{"formula": "Rh5Ni", "sg": "P-6m2", "xc": "HSE", "remark": "doubtful; another spin order may be lower", "total spin moment per formula unit [μB]": 7.11}